First-principles data

YZnPO (R-3m) by r2SCAN meta-GGA -> density 5.09 g/cc, E_hull (compound itself excluded from the hull) -39 meV per atom, atomisation energy per atom 5.04 eV atom⁻¹
GdW2N4 (Pc) by r2SCAN meta-GGA -> density 11.02 g/cc, E_hull (compound itself excluded from the hull) 39 meV per atom, atomisation energy per atom 6.59 eV atom⁻¹, D(EF) 0.26 per eV per atom
Ba3MnFe2O9 (R3m) by r2SCAN meta-GGA -> density 6.12 g/cc, E_hull (compound itself excluded from the hull) 12 meV per atom, atomisation energy per atom 5.32 eV atom⁻¹
ScBeSi (P-62m) by r2SCAN meta-GGA -> density 3.08 g/cc, atomisation energy per atom 4.60 eV atom⁻¹, D(EF) 0.57 per eV per atom
MnRuRhSb (F-43m) by r2SCAN meta-GGA -> density 10.41 g/cc, atomisation energy per atom 4.75 eV atom⁻¹, D(EF) 0.36 per eV per atom
VO2 (Imma) by r²SCAN+U -> density 1.94 g/cc, E_hull (compound itself excluded from the hull) 141 meV per atom, D(EF) 0.15 per eV per atom; vs observed: VO2 (P21/c): density 4.65 g/cm³ (specific gravity)
PbThCl6 (R-3) by DFT (PBE) -> density 3.88 g/cc, E_hull (compound itself excluded from the hull) 6 meV per atom, atomisation energy per atom 4.06 eV atom⁻¹
Na3PO3S (R3c) by r2SCAN meta-GGA -> density 2.44 g/cc, E_hull (compound itself excluded from the hull) 56 meV per atom, atomisation energy per atom 4.28 eV atom⁻¹
SrPd3Tl2 (P6mm) by r2SCAN meta-GGA -> density 10.24 g/cc, E_hull (compound itself excluded from the hull) -22 meV per atom, atomisation energy per atom 3.53 eV atom⁻¹, D(EF) 0.23 per eV per atom
Sc4MgZnS8 (F-43m) by DFT (PBEsol) -> density 3.024 g/cc, average nearest-neighbor distance 2.430 Å, a-axis lattice constant 10.49 Å, average bond length from Zn to its 4 closest atoms 2.353 Å, average bond length from Mg to its 4 closest atoms 2.416 Å
Na2ZrTe3 (C2/m) by DFT (PBE) -> density 4.71 g/cc, E_hull (compound itself excluded from the hull) -18 meV per atom, atomisation energy per atom 3.54 eV atom⁻¹
Mg4ZnO5 (I4/mmm) by r2SCAN meta-GGA -> density 4.29 g/cc, E_hull (compound itself excluded from the hull) 19 meV per atom, atomisation energy per atom 4.94 eV atom⁻¹
Mn4Rh (I4/m) by DFT (PBE) -> density 8.64 g/cc, E_hull (compound itself excluded from the hull) 53 meV per atom, atomisation energy per atom 4.32 eV atom⁻¹, D(EF) 0.72 per eV per atom
NaAuTe (Cmcm) by r²SCAN+rVV10 -> density 6.84 g/cc, E_hull (compound itself excluded from the hull) 37 meV per atom, atomisation energy per atom 3.03 eV atom⁻¹
ThZn2 (P63/mmc) by r2SCAN meta-GGA -> density 9.32 g/cc, atomisation energy per atom 3.28 eV atom⁻¹, D(EF) 0.46 per eV per atom
BaYSb (I4/mmm) by r²SCAN+rVV10 -> density 5.38 g/cc, E_hull (compound itself excluded from the hull) 31 meV per atom, atomisation energy per atom 4.16 eV atom⁻¹, D(EF) 0.69 per eV per atom
silver orthothioarsenite (Ag3AsS3) (R3c) by DFT (PBE) -> density 5.14 g/cc, E_hull (compound itself excluded from the hull) -5 meV per atom, atomisation energy per atom 2.93 eV atom⁻¹; vs observed: density 5.57 g/cm³ (proustite, 298 K)
MnGeO3 (Pnma) by r2SCAN meta-GGA -> density 6.05 g/cc, E_hull (compound itself excluded from the hull) 76 meV per atom, atomisation energy per atom 4.94 eV atom⁻¹; vs observed: MnGeO3 (orthopyroxene (enstatite type), Pbca): density 4.777 g/cm³ (X-ray lattice constants)
CaMgSi2As4 (I-4) by r2SCAN meta-GGA -> density 3.64 g/cc, E_hull (compound itself excluded from the hull) 95 meV per atom, atomisation energy per atom 3.58 eV atom⁻¹
KFe3O6·2H2O (P1) by r2SCAN meta-GGA -> density 3.56 g/cc, E_hull (compound itself excluded from the hull) 41 meV per atom, atomisation energy per atom 4.28 eV atom⁻¹
gallium(III) phosphate (GaPO4) (Pc) by DFT (PBE) -> density 2.96 g/cc, E_hull (compound itself excluded from the hull) -87 meV per atom, atomisation energy per atom 5.20 eV atom⁻¹; vs observed: GaPO4 (trigonal, P3121): density 3.567 g/cm³
LiThSi (I4/mmm), treated as non-magnetic by r2SCAN meta-GGA -> density 6.48 g/cc, atomisation energy per atom 4.51 eV atom⁻¹, D(EF) 0.57 per eV per atom
Sr2MnCrO6 (Cmc21) by r²SCAN+U -> density 5.33 g/cc, E_hull (compound itself excluded from the hull) 21 meV per atom
Cs2PdI4 (I4/mmm) by r²SCAN+rVV10 -> density 4.26 g/cc, E_hull (compound itself excluded from the hull) 34 meV per atom, atomisation energy per atom 2.80 eV atom⁻¹
cadmium(II) telluride (CdTe), ε_biax = +2% in the (001) plane by DFT (PBEsol) -> density 5.756 g/cc, average nearest-neighbor distance 2.824 Å, shortest Te nearest-neighbour distance 2.824 Å, longest Te–neighbour distance in the first coordination sphere 2.824 Å, strain along the (001) plane normal -2.746 %; vs observed: unstrained CdTe (cubic, F-43m): density 5.87 g/cm³ (300 K)
TaRuP (P-62m) by r2SCAN meta-GGA -> density 12.33 g/cc, E_hull (compound itself excluded from the hull) 92 meV per atom, atomisation energy per atom 6.63 eV atom⁻¹, D(EF) 0.69 per eV per atom
CeCoC2 (Cc) by r2SCAN meta-GGA -> density 7.25 g/cc, E_hull (compound itself excluded from the hull) -95 meV per atom, atomisation energy per atom 6.31 eV atom⁻¹, D(EF) 0.65 per eV per atom
Li2Nb2CN2 (P63mc) by r2SCAN meta-GGA -> density 5.78 g/cc, atomisation energy per atom 5.66 eV atom⁻¹, D(EF) 0.04 per eV per atom
YOs2Si2 (I4/mmm) by r2SCAN meta-GGA -> density 10.46 g/cc, E_hull (compound itself excluded from the hull) -99 meV per atom, atomisation energy per atom 6.72 eV atom⁻¹, D(EF) 0.52 per eV per atom
RaHgPo2 (I4/mcm) by r²SCAN+rVV10 -> density 9.48 g/cc, atomisation energy per atom 2.72 eV atom⁻¹
Cr3GaN (P-4m2) by r2SCAN meta-GGA -> density 6.35 g/cc, E_hull (compound itself excluded from the hull) 41 meV per atom, atomisation energy per atom 3.97 eV atom⁻¹, D(EF) 0.48 per eV per atom
LaAuAs (P-3m1) by DFT (PBE) -> density 9.36 g/cc, E_hull (compound itself excluded from the hull) 72 meV per atom, atomisation energy per atom 4.40 eV atom⁻¹, D(EF) 0.69 per eV per atom